DFT results

When Ba3V4O13 [#15] is calculated with HSE06, the unit cell volume is 1371 Å³ and the number of formula units Z is 4.
When cubic SrTiO3 [Pm-3m] is calculated with vdW-DF-C09, the unit cell volume is 59.27 Å³ and the number of formula units Z is 1.
We ran r²SCAN on Y2NiSnSe6 [#62] and found that its unit cell volume is 943.6 Å³, its number of formula units Z is 4 and its volume per atom is 23.59 Å³.
We ran r2SCAN+rVV10 on AlSiS [R-3m] and found that its unit cell volume (hexagonal axes, Z = 6) is 384.3 Å³.
When YbNi2Sn [Pm-3m] is calculated with r²SCAN (remark: doubtful), the unit cell volume (Z = 4) is 269.6 Å³.
When Co7CuN2 [#123] is calculated with SevenNet-l3i5 (machine-learned potential), the unit cell volume (Z = 1) is 102.8 Å³.
When K6Ge2O7 [#14] is calculated with r²SCAN, the unit cell volume is 545.7 Å³ and the number of atoms in the cell is 30.
We ran PBEsol on Ba4P2S [Cmce] and found that its unit cell volume (Z = 4) is 1025 Å³ and its volume per atom is 36.62 Å³.
We ran r²SCAN on Mg6Ga3Sn [#14] and found that its unit cell volume is 426.4 Å³, its number of formula units Z is 2 and its volume per atom is 21.32 Å³.
We ran r²SCAN on Y2RhSe [#166] and found that its unit cell volume (hexagonal axes, 12 atoms) is 285.7 Å³ and its volume per atom is 23.81 Å³.
When CsK2TlBr4 [#10] is calculated with r2SCAN+rVV10, the unit cell volume is 304.5 Å³ and the number of formula units Z is 1.
When MgCdSe2 [I41/amd] is calculated with r²SCAN, the unit cell volume (16 atoms) is 349.7 Å³.
When SrO2 [I4/mmm] is calculated with LDA, the unit cell volume is 79.08 Å³, the number of formula units Z is 2 and the volume per atom is 13.18 Å³.
When Mg7Ag2In [#156] is calculated with r²SCAN, the unit cell volume is 223.9 Å³ and the number of atoms in the cell is 10.
We ran r²SCAN on Si3BN5 [P3] and found that its unit cell volume (Z = 3) is 274.9 Å³.
When Ag2MgI4 [#65] is calculated with vdW-DF2, the unit cell volume (Z = 2) is 489.2 Å³.
When CuAu-ordered GaAlN2 [#115] is calculated with SevenNet-0 (machine-learned potential), the unit cell volume is 44.69 Å³ and the number of formula units Z is 1.
We ran r²SCAN on Ta2CO [P4/mmm] and found that its unit cell volume is 44.04 Å³ and its number of formula units Z is 1.
When Sr2MnNbO6 [#139] is calculated with r²SCAN, the unit cell volume is 251.0 Å³, the number of atoms in the cell is 20 and the volume per atom is 12.55 Å³.
We ran r²SCAN on Cu2ZnGeSe4 [#31] and found that its unit cell volume (16 atoms) is 348.8 Å³ and its volume per atom is 21.80 Å³.
When Ta4HfW5 [#123] is calculated with PET-OMat-S (machine-learned potential), the unit cell volume is 173.8 Å³ and the number of formula units Z is 1.
We ran r²SCAN on Nb7Ni6 [R-3m] and found that its unit cell volume (hexagonal axes, 39 atoms) is 558.1 Å³ and its volume per atom is 14.31 Å³.
We ran r²SCAN on CaScSi [I4/mmm] and found that its unit cell volume is 292.3 Å³ and its number of atoms in the cell is 12.
We ran PBE on HgO2 [#205] and found that its unit cell volume is 176.8 Å³ and its number of atoms in the cell is 12.